Computed values

Al$_{3}$O$_{3}$N (#62); r2SCAN with spin–orbit coupling; magnitude of the valence-band spin splitting 0.00 meV; valence-band spin-splitting coefficient α 0.00 eV Å; spin splitting of the conduction band 0.00 meV; linear spin-splitting coefficient of the conduction band 0.00 eV Å